Simulation summary

1. Rb1 Te5 Tl1 [Cm]: r2SCAN+rVV10 shifted to the HSE06 gap calculated energy difference ΔE (absorption onset minus band gap) 0.47 eV, energy at which direct absorption first reaches 10 per micrometre 0.99 eV, α at 589 nm (direct transitions only) 38 per μm, ideal solar cell efficiency for a 0.5 μm thick absorber with direct absorption only 8.2 %
2. Cr1 Rb1 Se2 [R3̄m]: r2SCAN+rVV10 shifted to the HSE06 gap calculated energy difference ΔE (absorption onset minus band gap) 0.48 eV, energy at which direct absorption first reaches 10 per micrometre 2.36 eV, α at 589 nm (direct transitions only) 0.00 per μm, ideal solar cell efficiency for a 0.5 μm thick absorber with direct absorption only 14.5 %
3. Fe1 Mg1 O4 Ti1 [P4₁]: r2SCAN+U shifted to the HSE06 gap calculated energy difference ΔE (absorption onset minus band gap) 0.12 eV, energy at which direct absorption first reaches 10 per micrometre 3.71 eV, α at 589 nm (direct transitions only) 0.00 per μm, ideal solar cell efficiency for a 0.5 μm thick absorber with direct absorption only 12.3 %
4. Ca3MgNp2N6 [C2/m]: r2SCAN shifted to the HSE06 gap calculated energy difference ΔE (absorption onset minus band gap) 0.04 eV, energy at which direct absorption first reaches 10 per micrometre 2.47 eV, α at 589 nm (direct transitions only) 6.9 per μm, ideal solar cell efficiency for a 0.5 μm thick absorber with direct absorption only 27.8 %
5. Cs4Zn2PbSn [Amm2]: r2SCAN shifted to the HSE06 gap calculated energy difference ΔE (absorption onset minus band gap) 0.09 eV, energy at which direct absorption first reaches 10 per micrometre 1.43 eV, α at 589 nm (direct transitions only) 43 per μm, ideal solar cell efficiency for a 0.5 μm thick absorber with direct absorption only 27.2 %
6. K1 Lu1 Po2 [R3̄m]: r2SCAN shifted to the HSE06 gap + spin-orbit coupling calculated energy difference ΔE (absorption onset minus band gap) 0.59 eV, energy at which direct absorption first reaches 10 per micrometre 1.95 eV, α at 589 nm (direct transitions only) 23 per μm, ideal solar cell efficiency for a 0.5 μm thick absorber with direct absorption only 17.1 %
7. Bi2 Ca1 Ga1 O6 [R3]: r2SCAN shifted to the HSE06 gap calculated energy difference ΔE (absorption onset minus band gap) 0.41 eV, energy at which direct absorption first reaches 10 per micrometre 1.70 eV, α at 589 nm (direct transitions only) 0.090 per μm, ideal solar cell efficiency for a 0.5 μm thick absorber with direct absorption only 14.9 %
8. AlAm2TaO6 [I4/m]: r2SCAN shifted to the HSE06 gap calculated energy difference ΔE (absorption onset minus band gap) 0.00 eV, energy at which direct absorption first reaches 10 per micrometre 1.56 eV, α at 589 nm (direct transitions only) 36 per μm, ideal solar cell efficiency for a 0.5 μm thick absorber with direct absorption only 33.1 %
9. Ag2 Li1 Se4 V1 [I4̄2m]: r2SCAN+rVV10 shifted to the HSE06 gap calculated energy difference ΔE (absorption onset minus band gap) 0.50 eV, energy at which direct absorption first reaches 10 per micrometre 1.71 eV, α at 589 nm (direct transitions only) 45 per μm, ideal solar cell efficiency for a 0.5 μm thick absorber with direct absorption only 17.8 %
10. Ca1 Co1 Fe1 La1 O6 [Pc]: r2SCAN+U shifted to the HSE06 gap calculated energy difference ΔE (absorption onset minus band gap) 0.61 eV, energy at which direct absorption first reaches 10 per micrometre 1.88 eV, α at 589 nm (direct transitions only) 56 per μm, ideal solar cell efficiency for a 0.5 μm thick absorber with direct absorption only 15.7 %
11. Bi2 O6 Pd1 Sr1 [R3]: r2SCAN shifted to the HSE06 gap calculated energy difference ΔE (absorption onset minus band gap) 0.07 eV, energy at which direct absorption first reaches 10 per micrometre 2.62 eV, α at 589 nm (direct transitions only) 0.00 per μm, ideal solar cell efficiency for a 0.5 μm thick absorber with direct absorption only 15.8 %
12. Hg1 Te2 Zn1 [Pna2₁]: r2SCAN shifted to the HSE06 gap + spin-orbit coupling calculated energy difference ΔE (absorption onset minus band gap) 0.00 eV, energy at which direct absorption first reaches 10 per micrometre 2.32 eV, α at 589 nm (direct transitions only) 6.3 per μm, ideal solar cell efficiency for a 0.5 μm thick absorber with direct absorption only 24.4 %
13. F1 Pt1 Te2 [C2/m]: r2SCAN+rVV10 shifted to the HSE06 gap calculated energy difference ΔE (absorption onset minus band gap) 0.02 eV, energy at which direct absorption first reaches 10 per micrometre 1.13 eV, α at 589 nm (direct transitions only) 42 per μm, ideal solar cell efficiency for a 0.5 μm thick absorber with direct absorption only 20.1 %
14. Ag3 Bi2 Cs2 Rb1 [R3̄m]: r2SCAN+rVV10 shifted to the HSE06 gap calculated energy difference ΔE (absorption onset minus band gap) 0.44 eV, energy at which direct absorption first reaches 10 per micrometre 2.13 eV, α at 589 nm (direct transitions only) 4.8 per μm, ideal solar cell efficiency for a 0.5 μm thick absorber with direct absorption only 16.9 %
15. Ce1 Mg1 N3 Tc1 [P2₁/m]: r2SCAN shifted to the HSE06 gap calculated energy difference ΔE (absorption onset minus band gap) 0.06 eV, energy at which direct absorption first reaches 10 per micrometre 1.12 eV, α at 589 nm (direct transitions only) 43 per μm, ideal solar cell efficiency for a 0.5 μm thick absorber with direct absorption only 28.4 %
16. Bi1 Cu1 O6 Sr2 [C2/m]: r2SCAN shifted to the HSE06 gap calculated energy difference ΔE (absorption onset minus band gap) 0.53 eV, energy at which direct absorption first reaches 10 per micrometre 2.82 eV, α at 589 nm (direct transitions only) 0.00 per μm, ideal solar cell efficiency for a 0.5 μm thick absorber with direct absorption only 8.7 %
17. Br8 In1 Pb2 Sc1 [P2/m]: r2SCAN+rVV10 shifted to the HSE06 gap calculated energy difference ΔE (absorption onset minus band gap) 0.26 eV, energy at which direct absorption first reaches 10 per micrometre 2.73 eV, α at 589 nm (direct transitions only) 0.00 per μm, ideal solar cell efficiency for a 0.5 μm thick absorber with direct absorption only 11.8 %
18. C₅H₄O₂S₃ [P2₁/c]: r2SCAN+rVV10 shifted to the HSE06 gap calculated energy difference ΔE (absorption onset minus band gap) 0.01 eV, energy at which direct absorption first reaches 10 per micrometre 2.70 eV, α at 589 nm (direct transitions only) 0.00 per μm, ideal solar cell efficiency for a 0.5 μm thick absorber with direct absorption only 10.7 %
19. Cs3 F7 Ru1 [P4/mbm]: r2SCAN shifted to the HSE06 gap calculated energy difference ΔE (absorption onset minus band gap) 3.60 eV, energy at which direct absorption first reaches 10 per micrometre 6.38 eV, α at 589 nm (direct transitions only) 0.00 per μm, ideal solar cell efficiency for a 0.5 μm thick absorber with direct absorption only 0.3 %
20. Cr1 F6 Mn1 Sb1 [C2/c]: r2SCAN+U shifted to the HSE06 gap calculated energy difference ΔE (absorption onset minus band gap) 0.03 eV, energy at which direct absorption first reaches 10 per micrometre 3.86 eV, α at 589 nm (direct transitions only) 0.00 per μm, ideal solar cell efficiency for a 0.5 μm thick absorber with direct absorption only 11.1 %
21. Cr1 O6 V2 [C2]: r2SCAN+U shifted to the HSE06 gap calculated energy difference ΔE (absorption onset minus band gap) 0.11 eV, energy at which direct absorption first reaches 10 per micrometre 2.91 eV, α at 589 nm (direct transitions only) 0.00 per μm, ideal solar cell efficiency for a 0.5 μm thick absorber with direct absorption only 7.6 %
22. C₂₄H₃₂N₂O₄ [P1̄]: r2SCAN+rVV10 shifted to the HSE06 gap calculated energy difference ΔE (absorption onset minus band gap) 0.07 eV, energy at which direct absorption first reaches 10 per micrometre 1.98 eV, ideal solar cell efficiency for a 0.5 μm thick absorber with direct absorption only 22.7 %
23. I4 Rb2 Yb1 [I4/mmm]: r2SCAN shifted to the HSE06 gap + spin-orbit coupling calculated energy difference ΔE (absorption onset minus band gap) 0.00 eV, energy at which direct absorption first reaches 10 per micrometre 6.78 eV, α at 589 nm (direct transitions only) 0.00 per μm, ideal solar cell efficiency for a 0.5 μm thick absorber with direct absorption only 10.5 %
24. Rb2CuAuF6 [I4/mmm]: r2SCAN shifted to the HSE06 gap calculated energy difference ΔE (absorption onset minus band gap) 0.07 eV, energy at which direct absorption first reaches 10 per micrometre 2.80 eV, α at 589 nm (direct transitions only) 0.00 per μm, ideal solar cell efficiency for a 0.5 μm thick absorber with direct absorption only 10.7 %